DFT results

WC predicts that TlRhF₆ (R-3) has an average volume per atom of 13.8 Å3/atom.